{"compound": "CuGePS", "space_group": "R3m", "system": "point defect P_S, in the growth environment that most promotes this defect", "method": "r2SCAN with HSE06 band edges", "formation energy (EF = Eg/2) [eV]": 0.84}
{"compound": "Cu2SiSeS2", "space_group": "Imm2", "system": "point defect N_Se, in the growth environment that most promotes this defect", "method": "r2SCAN with HSE06 band edges", "formation energy (EF = Eg/2) [eV]": 2.11}
{"compound": "Pr2O2Te", "space_group": "I4/mmm", "system": "point defect Cl_O, in the growth environment that most promotes this defect", "method": "r2SCAN with HSE06 band edges", "formation energy (EF = Eg/2) [eV]": 1.24}
{"compound": "CdBe2Se3", "space_group": "Fdd2", "system": "interstitial Cd, in the growth that favours it most", "method": "r2SCAN with HSE06 band edges", "formation energy (EF = Eg/2) [eV]": 3.75}